Computed values

compound  space group  method  result
tetragonal BCr  #141  r2SCAN  cell volume V (Z = 8) 131.8 Å³
rock salt PbTe  -  PBE  unit-cell volume (Z = 4) 282.6 Å³